Calculated properties

[HSE06 with spin–orbit coupling] SrAu2SnSe4 in I222, electrons: S (900 K, doping 1e+18 cm⁻³) = -625 uV/K, S (900 K, doping 1e+19 cm⁻³) = -430 uV/K, S (900 K, doping 1e+20 cm⁻³) = -252 uV/K, S (900 K, doping 1e+21 cm⁻³) = -111 uV/K
[r²SCAN with spin–orbit coupling] lithium tetrafluoroantimonate(III) in P213, cubic, holes (remark: The holes are so heavy that they may hop rather than move in bands, which the calculation assumes): S (900 K, doping 1e+18 cm⁻³) = 850 uV/K, S (900 K, doping 1e+19 cm⁻³) = 652 uV/K, S (900 K, doping 1e+20 cm⁻³) = 453 uV/K, S (900 K, doping 1e+21 cm⁻³) = 252 uV/K